{"formula": "Ge19Te47S34 glass", "xc": "r2SCAN+rVV10", "remark": "a learned potential made the glass; this method failed its lab check; its conductivities tend to be low", "κAF at 100 K [W/m-K]": 0.115, "κAF at 150 K [W/m-K]": 0.122, "κAF at 200 K [W/m-K]": 0.125, "κAF at 250 K [W/m-K]": 0.126, "κAF at 400 K [W/m-K]": 0.128, "κAF at 500 K [W/m-K]": 0.129}
{"formula": "strontium calcium hafnium oxide Sr3CaHf4O12", "sg": "Pm", "case": "vacant Hf site (Va_Hf), on the 2c site with fractional coordinates (0.49, 0.25, 0.97)", "xc": "r2SCAN with HSE06 band edges", "no-phonon line energy for electron trapping by the defect in charge state 0 [eV]": 3.82, "Franck–Condon relaxation energy on electron trapping by the 0 charge state [eV]": 3.29}
{"formula": "vanadium gallium carbide V4GaC2", "sg": "Cmcm", "xc": "r2SCAN", "ρλ along the worst axis [×10⁻¹⁶ Ω m²]": 35.7}
{"formula": "AgBiW2O8", "sg": "C2/m", "case": "Ag migration by the interstitial mechanism, charge: 1, path: the easiest that leads in all three directions", "xc": "r2SCAN on a learned potential's paths", "activation energy for migration in all three dimensions [eV]": 2.01}
{"formula": "Nb2V2S5Se3", "sg": "Pm", "xc": "rev-vdW-DF2", "crystal density [g cm⁻³]": 4.973, "mean nearest-neighbour distance [Å]": 2.424, "a-axis lattice constant [Å]": 5.765, "unit-cell edge length b [Å]": 3.323, "c [Å]": 11.94, "conventional-cell β [degrees]": 90.43}
{"formula": "Rb2Sb2Se3S", "sg": "P1", "case": "vacant Se site (Va_Se), Wyck. 1a, frac. coords. 0.93 0.46 0.93", "xc": "r2SCAN+rVV10 with HSE06 band edges", "remark": "further charges may be stable", "no-phonon line energy for electron trapping by the defect in charge state +1 [eV]": 1.37, "Franck–Condon relaxation energy on electron trapping by the +1 charge state [eV]": 0.69, "average phonon energy for electron capture in charge state +1 [meV]": 16, "lower bound on the HR factor for electron capture at charge +1": 44.5, "classical barrier for nonradiative electron capture in the +1 charge state [eV]": 0.17, "Eem (radiative e⁻ capture, initial charge +1) [eV]": 0.68}
{"formula": "kesterite Ag2ZnGeS4", "sg": "I-4", "xc": "an independent-particle absorption spectrum (r2SCAN, shifted to HSE06's gap)", "calculated optical absorption edge minus bandgap [eV]": 0.12, "refractive-index anisotropy at 589 nm": 0.000, "index of refraction at 589 nm": 2.67}
{"formula": "calcium zinc oxide CaZnO2", "sg": "Pnma", "xc": "r2SCAN", "zz component of the Ca electric-field-gradient tensor in its principal axis system [×10²¹ V/m²]": -0.97, "EFG asymmetry parameter η at the Ca site": 0.84, "size of the Ca NMR quadrupolar coupling CQ [MHz]": 0.959, "highest NQR transition frequency for Ca [MHz]": 0.190, "zz component of the Zn electric-field-gradient tensor in its principal axis system [×10²¹ V/m²]": 6.01, "EFG asymmetry parameter η at the Zn site": 0.77}
{"formula": "hafnium manganese boride Hf3MnB7", "sg": "Cmcm", "xc": "r2SCAN", "Mn-site μ_spin magnitude (incl. SOC) [μB]": 1.67, "spin contribution to the total magnetic moment with SOC [μB per formula unit]": 1.63}
{"formula": "Cs2TiTeS2", "sg": "Cmcm", "xc": "r2SCAN+rVV10", "calculated direct gap Eg^dir [eV]": 1.25, "calculated Eg^SOC [eV]": 1.21}
{"formula": "ML MoS2/Bi(0001)", "xc": "r2SCAN+rVV10 with HSE06 band edges", "remark": "this method failed a lab check: a barrier's change between two contacts, against spectra", "n-type SBH [eV]": 0.211, "p-type SBH [eV]": 1.866}
{"formula": "Ir6Zn3ZrAl2", "sg": "Immm", "case": "+1.5% biaxial strain in the (100) plane", "xc": "r2SCAN", "min. optical phonon freq. at Γ (imag. as negative) [cm^-1]": 88.56}